Simulation summary

At the r2SCAN meta-GGA level, AlLiH₄ (space group Pnc2, no. 30) shows a volume of the conventional unit cell (Z = 2) of 100.4 Å³.
According to r2SCAN meta-GGA, ZnPt₂B (space group Imma, no. 74) has a volume of the conventional unit cell of 227.9 Å³ and a number of atoms in the cell of 16.
According to r2SCAN meta-GGA, Sn₂TlKO₃ (space group P2₁3, no. 198) has a volume of the conventional unit cell (Z = 4) of 604.2 Å³ and a volume per atom of 21.58 Å³.
According to r2SCAN meta-GGA, Ti₃Zr₂HfN₆ (space group C2/m, no. 12) has a volume of the conventional unit cell (24 atoms) of 257.5 Å³.
At the MACE-MPA-0 (machine-learned potential) level, Fe₂LiNaP₂ (space group P4mm, no. 99) shows a volume of the conventional unit cell of 90.87 Å³ and a number of formula units Z of 1.
According to r2SCAN meta-GGA, Ba2TaS2Se2 (space group I4/mmm) has a volume of the conventional unit cell of 382.0 Å³ and a number of atoms in the cell of 14.
At the MACE-MPA-0 (machine-learned potential) level, Zr₃HfO₈ (space group Amm2, no. 38) shows a volume of the conventional unit cell of 279.7 Å³ and a number of atoms in the cell of 24.
At the optB88-vdW level, MoHfN₂ (space group P6̄m2, no. 187) shows a volume of the conventional unit cell of 43.46 Å³ and a number of atoms in the cell of 4.